First-principles data

Task: estimate the HSE06+SOC result for electrons in Li6O(PO4)Br [F-43m].
Answer: maximum S²σ/τ at 300 K 3.0 ×10¹⁰ W/(m K² s), maximum S²σ/τ at 600 K 8.4 ×10¹⁰ W/(m K² s) and maximum S²σ/τ at 900 K 15 ×10¹⁰ W/(m K² s)

Q: What does r2SCAN+SOC give for valence-band holes in hexagonal MgNi3B2 (magnesium nickel boride) [P6_422, No. 181] (remark: The undoped crystal's own electrons and holes change the coefficient by 10 μV/K or more up to 10²¹ per cm³ at 300 K, up to 10²¹ at 600 K and up to 10²¹ at 900 K, and the second set's often at heavier doping and lower temperature too. Those values hang on the overlap, and on giving electrons and holes the same relaxation time. r2SCAN can close a real gap)?
A: The maximum S²σ/τ at 300 K is 14 ×10¹⁰ W/(m K² s), the maximum S²σ/τ at 600 K is 21 ×10¹⁰ W/(m K² s) and the maximum S²σ/τ at 900 K is 13 ×10¹⁰ W/(m K² s).

Task: estimate the r2SCAN+SOC result for mobile electrons in tetragonal BaCu2O2 (barium copper oxide) [I4_1/amd, No. 141].
Answer: maximum S²σ/τ at 300 K 2.9 ×10¹⁰ W/(m K² s), maximum S²σ/τ at 600 K 8.0 ×10¹⁰ W/(m K² s) and maximum S²σ/τ at 900 K 14 ×10¹⁰ W/(m K² s)

Q: What does r2SCAN+SOC give for electrons in MgZrO3 [R3c]?
A: The maximum S²σ/τ at 300 K is 35 ×10¹⁰ W/(m K² s), the maximum S²σ/τ at 600 K is 58 ×10¹⁰ W/(m K² s) and the maximum S²σ/τ at 900 K is 66 ×10¹⁰ W/(m K² s).

Q: What does r2SCAN+SOC give for electrons in IrPTe [P213] (remark: The undoped crystal's own electrons and holes change the coefficient by 10 μV/K or more up to 10¹⁸ per cm³ at 900 K, and the second set's often at heavier doping and lower temperature too. Those values hang on the gap, and on giving electrons and holes the same relaxation time. r2SCAN usually makes a gap too narrow. HSE06 gives these bands a gap of 1.45 eV)?
A: The maximum S²σ/τ at 300 K is 3.2 ×10¹⁰ W/(m K² s), the maximum S²σ/τ at 600 K is 9.0 ×10¹⁰ W/(m K² s) and the maximum S²σ/τ at 900 K is 22 ×10¹⁰ W/(m K² s).

Q: What does r2SCAN+SOC give for valence-band holes in tetragonal MgZnSn2As4 (magnesium zinc tin arsenide) [I-4, No. 82] (remark: The undoped crystal's own electrons and holes change the coefficient by 10 μV/K or more up to 10¹⁹ per cm³ at 900 K, and the second set's often at heavier doping and lower temperature too. Those values hang on the gap, and on giving electrons and holes the same relaxation time. r2SCAN usually makes a gap too narrow. HSE06 gives these bands a gap of 0.93 eV)?
A: The maximum S²σ/τ at 300 K is 8.7 ×10¹⁰ W/(m K² s), the maximum S²σ/τ at 600 K is 30 ×10¹⁰ W/(m K² s) and the maximum S²σ/τ at 900 K is 57 ×10¹⁰ W/(m K² s).

Q: What does HSE06+SOC give for mobile electrons in orthorhombic Rb2ZnH4 (rubidium zinc hydride) [Pnma, No. 62]?
A: The maximum S²σ/τ at 300 K is 17 ×10¹⁰ W/(m K² s), the maximum S²σ/τ at 600 K is 36 ×10¹⁰ W/(m K² s) and the maximum S²σ/τ at 900 K is 53 ×10¹⁰ W/(m K² s).

Q: What does r2SCAN+SOC give for electrons in SrY2Si3O10 [P-1]?
A: The maximum S²σ/τ at 300 K is 2.9 ×10¹⁰ W/(m K² s), the maximum S²σ/τ at 600 K is 7.4 ×10¹⁰ W/(m K² s) and the maximum S²σ/τ at 900 K is 11 ×10¹⁰ W/(m K² s).